{"compound": "AsFrO₈P₂", "space_group": "P-3, No. 147", "method": "r²SCAN", "conventional cell volume (12 atoms) [Å³]": 179.4}
{"compound": "C6H2F4", "space_group": "P21/c", "method": "DFT-LDA", "volume of the conventional unit cell [Å³]": 240.2, "number of formula units Z": 2}